{"formula": "K5Zr2F13", "sg": "C2/m, No. 12", "xc": "r2SCAN", "electron occupation of the 3p subshell per potassium atom": 6.0, "normalized first moment of the occupied K 3p projected density of states about the VBM [eV]": -9.22, "electron occupation of the 4d subshell per zirconium atom": 1.5, "normalized first moment of the occupied Zr 4d projected density of states about the VBM [eV]": -2.41, "electron occupation of the 2p subshell per fluorine atom": 5.7, "normalized first moment of the occupied F 2p projected density of states about the VBM [eV]": -1.27}
{"formula": "Cd2GeAs4", "sg": "Pnma, No. 62", "xc": "r2SCAN", "electron occupation of the 4d subshell per cadmium atom": 10, "normalized first moment of the occupied Cd 4d projected density of states about the VBM [eV]": -9.02, "electron occupation of the 4s subshell per germanium atom": 1.4, "normalized first moment of the occupied Ge 4s projected density of states about the VBM [eV]": -9.51, "electron occupation of the 4p subshell per germanium atom": 2.4, "electron occupation of the 4s subshell per arsenic atom": 1.7}